formula & method & remark & result & observed \\
\hline
Im-3m W(110) on F-43m CuCl(110) & r2SCAN+rVV10 with HSE06 band edges & this method failed a lab check: a barrier's change between two metals on one substrate & Schottky barrier height for electrons 1.32 eV; Schottky barrier height for holes 1.04 eV & - \\
Ru(0001) coating on Sb₂O₃(100) & r2SCAN+rVV10 with HSE06 band edges & - & Schottky barrier height for electrons 1.33 eV & - \\
TiGa₃(112)/HfS₃(001) & r2SCAN+rVV10 with HSE06 band edges & this method failed a lab check: a barrier's change between two metals on one substrate & Schottky barrier height for electrons 0.30 eV; Schottky barrier height for holes 1.64 eV & - \\
Fm-3m Al(111) on Fm-3m K2S(110), fit 3 & r2SCAN+rVV10 with HSE06 band edges & this method failed a lab check: a barrier's change between two metals on one substrate & Schottky barrier height for electrons 0.592 eV; Schottky barrier height for holes 2.76 eV & - \\
YSb on InGaAs2(001) & r2SCAN with HSE06 band edges & this method failed a lab check: a barrier's change between two contacts on one III–V crystal; this method failed a lab check: a barrier's change between two nitrides or other such compounds on Si or Ge & Schottky barrier height for electrons -0.42 eV; Schottky barrier height for holes 0.94 eV & - \\
hexagonal Co(0001)/P(010) & r2SCAN+rVV10 with HSE06 band edges & this method failed a lab check: a barrier's change between two metals on one substrate & Schottky barrier height for electrons 0.27 eV; Schottky barrier height for holes 0.12 eV & Co on P (black phosphorus (phosphorene)): Schottky barrier for holes 200 meV (few-layer flake, flat-band barrier) \\
Fm-3m Co2FeAl(100) on Pm-3m BaSnO3(100) & r2SCAN+rVV10 with HSE06 band edges & this method failed a lab check: a barrier's change between two metals on one substrate & Schottky barrier height for electrons -0.296 eV; Schottky barrier height for holes 2.88 eV & - \\
Pt(111) coating on BaO-terminated BaZrO₃(001) & r2SCAN+rVV10 with HSE06 band edges & - & Schottky barrier height for electrons 2.81 eV & - \\